First-principles data

We ran r²SCAN on NaFeUN3 [P21/m] and found that its unit cell volume (Z = 2) is 199.6 Å³ and its volume per atom is 16.63 Å³.

We ran r²SCAN on MnAu14Ge [Amm2] and found that its unit cell volume is 558.1 Å³ and its number of formula units Z is 2.